Computed values

Al4SbAs3 (P-43m) / PBEsol+D3(BJ) / cell volume V 190.2 Å³ / number of formula units Z 1
cubic BaPbO$_3$ / GGA-PBE / cell volume 84.98 Å³ / number of atoms in the cell 5 / volume per atom 17.00 Å³
MnCu$_3$N (Pm$\bar{3}$m, cubic) / PET-OMat-S (machine-learned potential) / conventional cell volume 59.36 Å³ / number of formula units Z 1 / volume per atom 11.87 Å³
Fe$_4$Ru$_8$GaSi$_3$ (R$\bar{3}$m, rhombohedral) / r²SCAN / unit cell volume (hexagonal axes, 48 atoms) 613.4 Å³
Hf3ZnO (Cmcm) / r²SCAN / cell volume V (Z = 4) 323.5 Å³
CuAsF$_6$ (C2/m, monoclinic) / r²SCAN / unit cell volume 220.5 Å³ / number of formula units Z 2
AgCuMgSiS$_4$ (I$\bar{4}$, tetragonal) / HSE06 / unit-cell volume (16 atoms) 324.6 Å³ / volume per atom 20.29 Å³
Zr$_4$Rh$_4$Bi$_3$Sb (P$\bar{4}$3m, cubic) / GGA-PBEsol / unit-cell volume 254.0 Å³ / number of atoms in the cell 12
Li$_6$AgAuO$_2$ (P$\bar{6}$m2, hexagonal) / HSE06 / unit cell volume (Z = 1) 155.9 Å³
Zn4NiO5 (R3m) / r²SCAN+U / volume of the conventional unit cell (hexagonal axes) 681.6 Å³ / number of formula units Z 6 / volume per atom 11.36 Å³
TiWNi6 (P4/mmm) / r²SCAN / conventional cell volume 92.24 Å³ / number of formula units Z 1 / volume per atom 11.53 Å³
SrCoRhSi2 (I-4m2) / r²SCAN / conventional cell volume 172.9 Å³ / number of formula units Z 2 / volume per atom 17.29 Å³
ZrW$_2$HfC$_4$ (C2/m, monoclinic) / GGA-PBEsol / conventional cell volume 178.8 Å³ / number of formula units Z 2 / volume per atom 11.18 Å³
A15 Mo$_3$Si / r²SCAN / unit cell volume (8 atoms) 117.0 Å³
Co$_2$ZrV$_2$ (I4/mmm, tetragonal) / PET-OMat-S (machine-learned potential) / cell volume (10 atoms) 147.8 Å³
orthorhombic perovskite MgTiO3 (Pnma) / r²SCAN0+SOC / unit cell volume (Z = 4) 192.7 Å³
NiCoO(PO$_4$) (Imma, orthorhombic) / r²SCAN / volume of the conventional unit cell (Z = 4) 328.0 Å³
In2BiSbSe4 (P2/m) / r²SCAN / unit cell volume 222.6 Å³ / number of formula units Z 1
CaMgIn$_2$ (Fm$\bar{3}$m, cubic) / LDA / cell volume V (16 atoms) 375.7 Å³
GaAlO$_3$ (R3c, rhombohedral) / PET-OMat-S (machine-learned potential) / volume of the unit cell (hexagonal axes, Z = 6) 281.5 Å³ / volume per atom 9.382 Å³
LaZnPN (R3m, rhombohedral) / r²SCAN+D3(BJ)-ATM+SOC / unit cell volume (hexagonal axes, Z = 3) 234.5 Å³
Ru$_8$Ag (I4/mmm, tetragonal) / MACE-MPA-0 (machine-learned potential) / volume of the unit cell (Z = 2) 257.6 Å³
tetragonal YOCl (P4/nmm, tetragonal) / GGA-PBE / volume of the unit cell 103.2 Å³ / number of atoms in the cell 6 / volume per atom 17.21 Å³
PbO2 (C2/m) / r²SCAN / unit cell volume 264.7 Å³ / number of formula units Z 6 / volume per atom 14.70 Å³